DFT results

Ba8BiP4 (C2/m); r2SCAN+rVV10; cell volume V: 1251 Å³; number of formula units Z: 2; volume per atom: 48.12 Å³
NbMo (Cmmm); r2SCAN+D3(BJ)+SOC; unit cell volume: 65.66 Å³; number of formula units Z: 2; volume per atom: 16.42 Å³
Al3Cu4 (Immm); r²SCAN; volume of the conventional unit cell (Z = 2): 179.1 Å³
VAgLi2S3Se (Cm); PBEsol (remark: doubtful: two programs disagree under PBEsol); conventional cell volume (Z = 2): 411.8 Å³; volume per atom: 25.74 Å³
MoRu3N2 (P3m1); r²SCAN; volume of the unit cell (Z = 1): 67.53 Å³; volume per atom: 11.25 Å³
L12 Pd3Fe; PET-OMat-S (machine-learned potential); cell volume (Z = 1): 58.76 Å³
Ga2NiLi (Fm-3m); LDA; conventional cell volume (16 atoms): 190.2 Å³
In4P3As (P-4m2); GFN1-xTB (tight binding); unit cell volume (8 atoms): 215.5 Å³; volume per atom: 26.94 Å³
GaScHf6N (P3m1); HISS; unit cell volume (9 atoms): 176.6 Å³
NaBF4 (P6422); PBE; unit-cell volume: 264.8 Å³; number of formula units Z: 3
CuMgO3 (R-3); SevenNet-0 (machine-learned potential); conventional cell volume (hexagonal axes, 30 atoms): 299.8 Å³
CuScGe (F-43m); r²SCAN; cell volume (Z = 4): 206.8 Å³
c-trizirconium tetranitride (I-43d); mBEEF; unit cell volume (Z = 4): 311.0 Å³
GaPd8Ni2 (C2/m); PET-OMat-S (machine-learned potential); cell volume (Z = 2): 318.3 Å³
MoI2 (Cmce); PET-OMATPES (a learned potential that was trained on r2SCAN), at its own relaxed structure and not DFT's; volume of the unit cell: 2686 Å³; number of atoms in the cell: 72
MgCuRbSe2 (Cmme); r2SCAN+rVV10; unit cell volume: 527.8 Å³; number of atoms in the cell: 20
Pd2MgY2 (P4/mbm); PBE; cell volume: 225.5 Å³; number of formula units Z: 2; volume per atom: 22.55 Å³
Pt3ReSc2Si4 (P-4m2); r²SCAN; cell volume V: 163.7 Å³; number of formula units Z: 1
GeSiN2O (Cm); CHGNet 0.3.0 (machine-learned potential); unit cell volume: 261.3 Å³; number of formula units Z: 4
Bi3ZnMg3K (R3m); PBEsol; volume of the conventional unit cell (hexagonal axes): 736.9 Å³; number of atoms in the cell: 24
AgInO(AsO4) (P-1); HSE06+D3; conventional cell volume (Z = 2): 205.1 Å³
IrRuLaB2 (I-4m2); r²SCAN; unit-cell volume: 158.1 Å³; number of atoms in the cell: 10; volume per atom: 15.81 Å³
HfTaO4 (P4/mmm); SevenNet-l3i5 (machine-learned potential); unit cell volume (6 atoms): 64.83 Å³
FeAuBr4 (P-42c); r2SCAN+U+rVV10; cell volume (Z = 2): 364.2 Å³
ZnAgY4 (P4/mmm); SCAN+rVV10; unit-cell volume (6 atoms): 159.3 Å³
NbZr5BC4 (C2/m); MACE-MPA-0 (machine-learned potential); volume of the conventional unit cell (22 atoms): 312.5 Å³
Ba4Se3S (R-3m); r2SCAN+rVV10; unit cell volume (hexagonal axes, 24 atoms): 844.3 Å³
PbMnHf (P4/nmm); r²SCAN; unit cell volume: 138.2 Å³; number of formula units Z: 2
Na2RuO3 (C2/m); r2SCAN+rVV10; unit cell volume: 263.0 Å³; number of formula units Z: 4; volume per atom: 10.96 Å³
Na2AgTlBr6 (R3); PET-OMat-S (machine-learned potential); conventional cell volume (hexagonal axes): 927.0 Å³; number of formula units Z: 3
Pr2NCl3 (Ibam); PBE; volume of the conventional unit cell: 594.0 Å³; number of atoms in the cell: 24
zinc blende gallium monoarsenide; WC; volume of the unit cell: 181.6 Å³; number of formula units Z: 4